First-principles data

compound	symmetry	functional	result
Hf₃GeO₈	I4̄2m	PBE	volume of the conventional unit cell (Z = 2) 266.4 Å³; volume per atom 11.10 Å³
Ca₅YGe₃	Cccm	r2SCAN	cell volume V (Z = 4) 1080 Å³; volume per atom 29.99 Å³